- FeNiO₆Ra₂ (space group R-3m): r²SCAN (remark: the magnetic order is undecided) M_tot 4.0 μB per formula unit
- Al₂BiS₄ (space group P4/nnc): r²SCAN magnetic moment 0.00 μB/formula unit
- CrIr₂O₇ (space group Cmmm): r²SCAN+rVV10 (remark: the magnetic order is undecided) total magnetic moment 0.99 μB/formula unit
- AgCdCs₂ (space group Cmcm): r²SCAN net magnetic moment 0.00 μB/formula unit
- AgAu₂KS₂ (space group P-3m1): r²SCAN magnetic moment 0.00 μB per formula unit
- Nb2MoGa (space group P42/mmc): r²SCAN magnetic moment 0.00 μB/formula unit
- CoErGe (space group P-62m): r²SCAN (remark: 4f moments left out; the magnetic order is undecided) total magnetic moment 0.00 μB per formula unit
- Ba₂CuH₆Li (space group P4/mmm): HSE magnetic moment 0.00 μB/formula unit
- Sn3Bi2 (space group P-3m1): r²SCAN+rVV10 M_tot 0.00 μB per formula unit
- AlIrSc₂ (space group F-43m): r²SCAN magnetic moment per formula unit 0.00 μB
- FeHPO4 (space group P21): r²SCAN+U+rVV10 total spin moment 0.00 μB/formula unit
- CuMn₅Pt₆ (space group C2/m): HSE (remark: not the ground state) total spin moment 23.23 μB per formula unit
- Pt₅V (space group Cmmm): HSE (remark: other calculations of this phase find no net moment) total spin moment 1.01 μB/formula unit
- AsCr₂Te₆ (space group P-31m): SCAN+rVV10 (remark: other calculations of this phase find no net moment) total spin moment per formula unit 4.35 μB
- CoCrLi₂O₄ (space group Imma): PBE+U total magnetic moment 0.00 μB per formula unit
- molybdite (MoO₃): r²SCAN+U total magnetic moment per formula unit 0.00 μB
- Pr₁₂Se₂₈Si₅ (space group P1): r²SCAN+rVV10 (remark: 4f moments left out) net moment 0.00 μB/formula unit
- BiMgZnO4 (space group Imma): r²SCAN magnetic moment per formula unit 0.00 μB
- Ca₃NNa (space group P3m1): GGA-PBEsol magnetic moment per formula unit 0.00 μB
- Fe₂Ge₂La (space group I4/mmm): LDA net magnetic moment 0.00 μB/formula unit
- FeCoNi (space group Pnma): GGA-PBEsol (remark: another spin order may be lower) magnetic moment 4.63 μB per formula unit
- O₆PdPtTe (space group P312): r²SCAN total magnetic moment per formula unit 0.00 μB
- BeMgSe₂ (space group I-42d): r²SCAN+rVV10 net magnetic moment 0.00 μB per formula unit
- Ga₂Hg₂Mn (space group Fmmm): GGA-PBE (remark: not the ground state) total spin moment 1.19 μB per formula unit
- EuF₆Sc (space group Fm-3m): r²SCAN (remark: the magnetic order is undecided) total magnetic moment per formula unit 6.0 μB
- Cl₃Zr (space group P2₁/m): r²SCAN+D4 net moment per formula unit 0.00 μB
- Ba3V2O3S4 (space group P63): BEEF-vdW M_tot 2.00 μB per formula unit
- RbLiMoO4 (space group P63): r²SCAN total spin moment per formula unit 0.00 μB
- MoW₄ (space group I4/m): r²SCAN total spin moment 0.00 μB/formula unit
- AgF₃Ge (space group Pbca): r²SCAN M_tot per f.u. 0.00 μ_B
- Br₁₂K₄Mn₃Na (space group Im-3m): r²SCAN+U+rVV10 total spin moment per formula unit 14.0 μB
- MgS₄Ti₂ (space group R3m): r²SCAN+rVV10 (remark: the magnetic order is undecided) magnetic moment 0.00 μB/formula unit